DFT results

AuGdBaS$_3$ (space group Cmcm, #63)
functional: r2SCAN
Bader volume averaged over Ba sites: 26.1 Å³
Bader volume averaged over Gd sites: 16.4 Å³
Bader volume averaged over Au sites: 22.2 Å³
Bader volume averaged over S sites: 27.6 Å³

Cs$_3$Rb$_2$O$_8$ (space group C2/m, #12)
functional: r2SCAN+rVV10
calculated E$_g$ (insulating spin channel): 3.49 eV